Pt$_{11}$Rh$_{14}$Sn$_{3}$ [C2/m, No. 12] by r²SCAN (remark: the magnetic order is undecided) => magnetic moment 0.00 μB/formula unit
P$_{3}$Sc$_{4}$Te [P6$_{3}$/mmc, No. 194] by r²SCAN => magnetic moment per formula unit 0.00 μB
BF$_{4}$K [I$\bar{4}$2m, No. 121] by r²SCAN => magnetic moment 0.00 μB per formula unit
Pd2Hg2Al [I4/mmm] by r²SCAN => net moment per formula unit 0.00 μB
C11b Ge$_{2}$Mo by r²SCAN => magnetic moment 0.00 μB per formula unit
La3W2N7 [I4/mmm] by GGA-PBE => magnetic moment 0.00 μB/formula unit
L21 Co$_{2}$CrGe by DFT-LDA => total spin moment per formula unit 4.00 μB
Cr$_{4}$Se$_{8}$Sr [R$\bar{3}$m, No. 166] by r²SCAN+rVV10 => magnetic moment 10.52 μB/formula unit
Br$_{7}$F$_{3}$Nb$_{2}$ [P$\bar{1}$, No. 2] by r²SCAN+rVV10 => total magnetic moment 0.00 μB per formula unit
La$_{5}$Si$_{3}$ [P6$_{3}$/mcm, No. 193] by r²SCAN => magnetic moment per formula unit 2.5 μB
PuNiC2 [Amm2] by rVV10 (remark: other calculations of this phase find no net moment) => net magnetic moment 5.50 μB per formula unit
Lu$_{2}$O$_{2}$S [P$\bar{3}$m1, No. 164] by r²SCAN+rVV10 => net moment 0.00 μB/formula unit
CoNiPt [P3m1, No. 156] by GGA-PBEsol (remark: not the ground state; doubtful) => magnetic moment per formula unit 0.00 μB
InMn$_{5}$ [Cmmm, No. 65] by r²SCAN (remark: doubtful: it relaxed to a cell whose proportions differ from the given one's by over 8%; another spin order may be lower) => net magnetic moment 18.62 μB/formula unit
Fe$_{6}$GaGe [P$\bar{6}$m2, No. 187] by WC => magnetic moment 12.94 μB per formula unit
CuN$_{3}$Zr$_{6}$ [P$\bar{3}$1m, No. 162] by rev-vdW-DF2 => magnetic moment 0.00 μB/formula unit